Q: What does r²SCAN give for AlTi4N3 MAX phase?
A: The share of sunlight that a flat surface absorbs is 39 %, the plasmonic quality −ε1/ε2 at 800 nm is 0.00, the reflectance at 800 nm is 60 %, the transmittance of daylight through a film 10 nm thick is 22 %, the contrast of the reflectance between polarisations at 800 nm is 4 points and the ratio of the second-greatest to the greatest of the three principal plasma energies is 0.96.

Task: estimate the a learned potential, Reuss's bound at 300 K, on a structure that the potential relaxed and DFT didn't result for Mg4Ir7Ge6 (Im-3m).
Answer: Reuss bulk modulus at 300 K by a learned potential 170.3 GPa